Task: estimate the SevenNet-0+D3(BJ) (machine-learned potential) result for BN (F-43m) (-4.5% biaxial strain in the (001) plane, other dimensions held).
Answer: lowest zone-centre optic mode frequency (negative when imaginary) 892.1 cm⁻¹

Q: What does PBE0 give for Sr₂BaF₆ (I4/mmm, no. 139)?
A: The theoretical direct band gap is 9.55 eV, the crystal density is 4.50 g/cm^3 and the decomposition energy (negative if stable) is 13 meV atom⁻¹.